Computed values

DFT (r2SCAN) predicts that SrNiSn2 (Cmcm) has a volume of the unit cell (Z = 4) of 389.6 Å³.
DFT (r2SCAN) predicts that C40 vanadium disilicide has a volume of the unit cell of 112.4 Å³, a number of formula units Z of 3 and a volume per atom of 12.49 Å³.
SevenNet-0 (machine-learned potential) predicts that monoclinic N6Ti5Zr (C2/m) has a volume of the unit cell (24 atoms) of 241.0 Å³.
PET-OMat-S (machine-learned potential) predicts that tetragonal NbRu (P4/mmm) has a volume of the unit cell (2 atoms) of 32.20 Å³.
PET-MAD-S 1.6 (machine-learned potential) gives TaNbP2 (Cm) a volume of the unit cell of 382.7 Å³ and a number of atoms in the cell of 24.
r2SCAN+D3(BJ) gives Y3InO6 (Pc) a volume of the unit cell of 270.0 Å³ and a number of formula units Z of 2.
PET-OMat-S (machine-learned potential) gives cubic Cd2GeZn (F-43m) a volume of the unit cell (16 atoms) of 329.4 Å³.
DFT-LDA gives Cd2B (P-3m1) a volume of the unit cell of 90.47 Å³, a number of atoms in the cell of 6 and a volume per atom of 15.08 Å³.
DFT-LDA predicts that trigonal AlHfN3Ti3 (P-3m1) has a volume of the unit cell of 182.5 Å³, a number of atoms in the cell of 16 and a volume per atom of 11.41 Å³.
SG4 predicts that orthorhombic Rh5Ta (Cmmm) has a volume of the unit cell (Z = 2) of 168.4 Å³.
DFT (PBEsol) gives tetragonal CrPPt6 (P4/mmm) a volume of the unit cell (8 atoms) of 116.7 Å³ and a volume per atom of 14.58 Å³.
PET-OMat-S (machine-learned potential) gives GaP (P-6m2) a volume of the unit cell of 35.91 Å³ and a number of formula units Z of 1.
DFT (r2SCAN) gives monoclinic Au5Mn2Pd5 (C2/m) a volume of the unit cell of 382.6 Å³, a number of atoms in the cell of 24 and a volume per atom of 15.94 Å³.
DFT (PBEsol) gives monoclinic NaSe4TeTl (Cm) a volume of the unit cell of 379.8 Å³ and a number of formula units Z of 2.
DFT (PBEsol) gives orthorhombic N3ScTi2 (Immm) a volume of the unit cell (Z = 2) of 118.1 Å³.
DFT (r2SCAN) gives monoclinic AlCuLa2O6 (P2_1/c) a volume of the unit cell of 224.2 Å³, a number of formula units Z of 2 and a volume per atom of 11.21 Å³.
DFT (r2SCAN) predicts that CsCeCdSe3 (Cmcm) has a volume of the unit cell (Z = 4) of 817.4 Å³.
DFT (PBEsol) predicts that TaTiC (Cm) has a volume of the unit cell (18 atoms) of 236.9 Å³.
DFT (PBEsol) gives rhombohedral Co3Ge2S2 (R-3m) a volume of the unit cell (hexagonal axes, 21 atoms) of 277.9 Å³.
DFT (r2SCAN) gives tetragonal BCaGe2Ru2 (P4/mmm) a volume of the unit cell of 94.74 Å³ and a number of atoms in the cell of 6.
DFT (r2SCAN) predicts that AmAs (R-3m) (remark: not the ground state) has a volume of the unit cell (hexagonal axes, Z = 3) of 159.7 Å³.
HSE12s gives orthorhombic AlSr2Zn2 (Immm) a volume of the unit cell of 275.1 Å³, a number of formula units Z of 2 and a volume per atom of 27.51 Å³.
r2SCAN+rVV10 gives orthorhombic O7STe2 (Pmn2_1) a volume of the unit cell (Z = 2) of 273.4 Å³.
DFT (r2SCAN) gives orthorhombic Cu2GeS3 (copper germanium sulfide) (Imm2) a volume of the unit cell of 220.7 Å³, a number of formula units Z of 2 and a volume per atom of 18.39 Å³.
hybrid DFT (HSE06) predicts that cubic La2Rh (Fm-3m) has a volume of the unit cell of 355.9 Å³, a number of formula units Z of 4 and a volume per atom of 29.66 Å³.
DFT (r2SCAN) gives orthorhombic Ba3Ge2SeSi2 (Pnma) a volume of the unit cell (Z = 4) of 1032 Å³.
PET-MAD-S 1.6+D3(BJ) (machine-learned potential) predicts that rhombohedral As2HgK4 (R-3m) has a volume of the unit cell (hexagonal axes, Z = 3) of 777.1 Å³.
DFT (r2SCAN) gives rhombohedral Al5Bi3Ga2P4 (R3m) a volume of the unit cell (hexagonal axes, 42 atoms) of 1050 Å³.
DFT (PBEsol) predicts that HgSnAs2 (I-42d) has a volume of the unit cell of 450.0 Å³ and a number of formula units Z of 4.
DFT (PBEsol) predicts that hexagonal AgCuLa2Si2 (P-6m2) has a volume of the unit cell of 130.7 Å³ and a number of formula units Z of 1.
hybrid DFT (HSE06) gives trigonal Al3Ba4H4InSn4 (P3m1) a volume of the unit cell (16 atoms) of 398.5 Å³.
DFT-LDA gives monoclinic CdPSeTe2 (C2/m) a volume of the unit cell of 550.7 Å³ and a number of atoms in the cell of 20.